Computed values

3R-WSe2 (R3m) by r2SCAN+rVV10 with HSE06 band edges => p type limit above valence band -1.63 eV, n type limit below conduction band -0.86 eV
B-type scandium sesquioxide by r2SCAN with HSE06 band edges (remark: only lower bounds) => p type limit above valence band 0.97 eV, n type limit below conduction band -0.31 eV
brannerite-type zinc metavanadate by r2SCAN with HSE06 band edges => p type limit above valence band 1.76 eV, n type limit below conduction band 0.70 eV
Ag₂MgSiTe₄ (I4̄2m) by r2SCAN+rVV10 with HSE06 band edges => p type limit above valence band 0.10 eV, n type limit below conduction band 0.85 eV
MgBe₂S₃ (Cc) by r2SCAN with HSE06 band edges => p type limit above valence band 0.06 eV, n type limit below conduction band 0.20 eV
yttrium(III) fluoride (P3̄c1) by r2SCAN with HSE06 band edges (remark: only lower bounds) => p type limit above valence band 1.04 eV, n type limit below conduction band 1.36 eV
Sc₂CF₂ (P3̄m1) by r2SCAN+rVV10 with HSE06 band edges => p type limit above valence band 0.52 eV, n type limit below conduction band -1.19 eV
NZP-type rubidium zirconium phosphate by r2SCAN with HSE06 band edges => p type limit above valence band 0.98 eV, n type limit below conduction band 1.15 eV
CaSeO4 (I41/a) by r2SCAN with HSE06 band edges (remark: only lower bounds) => p type limit above valence band 1.88 eV, n type limit below conduction band 1.18 eV
pyrite-type MgSe₂ by r2SCAN with HSE06 band edges => p type limit above valence band -0.08 eV, n type limit below conduction band 0.83 eV
Ag2GaAlS4 (I-4) by r2SCAN with HSE06 band edges => p type limit above valence band -0.09 eV, n type limit below conduction band 0.88 eV
Y₃CuGeS₇ (P6₃) by r2SCAN with HSE06 band edges => p type limit above valence band 0.18 eV, n type limit below conduction band 0.87 eV
barium tetrafluoroborate (C2/m) by r2SCAN with HSE06 band edges (remark: only lower bounds) => p type limit above valence band 1.02 eV, n type limit below conduction band 2.57 eV
rock-salt LaP (Fm-3m) by r2SCAN+rVV10 with HSE06 band edges => p type limit above valence band -0.52 eV, n type limit below conduction band -2.75 eV